Computed values

When TbSF (No. 129) is calculated with HSE06 hybrid DFT (remark: other calculations of this phase find no net moment), the net moment is 6.0 μB/formula unit.
We ran r2SCAN meta-GGA on V7CrGa4N4 (P-3m1) and found that its net moment is 0.00 μB/formula unit.
When Ca2Pd5P2 (No. 123) is calculated with r2SCAN meta-GGA, the net moment is 0.00 μB/formula unit.
We ran WC on L10 NiFe (No. 123) and found that its net moment is 3.12 μB/formula unit.
We ran DFT-LDA on VPtSi (No. 194) and found that its net moment is 0.06 μB/formula unit.
When FeVO3 (No. 148) is calculated with r²SCAN+U, the net moment is 3.0 μB/formula unit.
When ErS2 (No. 129) is calculated with r2SCAN meta-GGA (remark: other calculations of this phase find no net moment), the net moment is 2.92 μB/formula unit.
We ran DFT-LDA on CaFeBi2O6 (R3) (remark: other calculations of this phase find no net moment) and found that its net moment is 2.0 μB/formula unit.
When Na2MnSnTe4 (No. 81) is calculated with HSE06 hybrid DFT (remark: doubtful: it relaxed to a cell whose proportions differ from the given one's by over 8%), the net moment is 0.00 μB/formula unit.
When Sc3ZrO (No. 160) is calculated with r2SCAN meta-GGA (remark: the magnetic order is undecided), the net moment is 0.00 μB/formula unit.
We ran DFT-LDA on Fe2NiPt (No. 123) and found that its net moment is 6.15 μB/formula unit.
When MgCdB24C4 (Imm2) is calculated with r2SCAN meta-GGA, the net moment is 0.00 μB/formula unit.